Calculated properties

IrSbAs [P21/c] (temperature: 600, bands: hse06, carriers: holes, doping: 19) was studied in perturbation theory (r2SCAN), where its electronic relative permittivity ε_el provided to AMSET equals 18.7.
Cd2ZnAsI3 [Pm] was studied in perturbation theory (r2SCAN), where its electronic relative permittivity ε_el provided to AMSET equals 5.4.
NaRbTe [P4/nmm, #129] was studied in perturbation theory (r2SCAN), where its electronic relative permittivity ε_el provided to AMSET equals 3.9.
Within perturbation theory (r2SCAN), BiScTe3 [P2/m] (temperature: 600, bands: hse06, carriers: electrons, doping: 19) is found to have an electronic relative permittivity ε_el provided to AMSET of 14.0.
Within perturbation theory (r2SCAN), NbCuK2S4 [Fddd, #70] is found to have an electronic relative permittivity ε_el provided to AMSET of 4.4.
Au3Ag3Ge10P12 [C2, #5] was studied in perturbation theory (r2SCAN), where its electronic relative permittivity ε_el provided to AMSET equals 18.0.
In2PbS4 [Pnma, #62] was studied in perturbation theory (r2SCAN), where its electronic relative permittivity ε_el provided to AMSET equals 9.2.
ordered In0.5Al0.5Sb [I-42d, #122] (temperature: 300, bands: hse06, carriers: electrons, doping: 19) was studied in perturbation theory (r2SCAN), where its electronic relative permittivity ε_el provided to AMSET equals 12.0.
MgCdZn2Te4 [I-4] (temperature: 300, bands: hse06, carriers: electrons, doping: 19) was studied in perturbation theory (r2SCAN), where its electronic relative permittivity ε_el provided to AMSET equals 6.9.
Sc3Cu5Se7 [P3, #143] (temperature: 300, bands: hse06, carriers: electrons, doping: 19) was studied in perturbation theory (r2SCAN), where its electronic relative permittivity ε_el provided to AMSET equals 11.6.
ordered W0.5Mo0.5Te2 [P-6m2, #187] (temperature: 900, bands: hse06, carriers: electrons, doping: 19) was studied in perturbation theory (r2SCAN), where its electronic relative permittivity ε_el provided to AMSET equals 14.9.
ordered GeTe0.8Se0.2 [R3m, #160] (temperature: 600, bands: hse06, carriers: electrons, doping: 19) was studied in perturbation theory (r2SCAN), where its electronic relative permittivity ε_el provided to AMSET equals 35.1.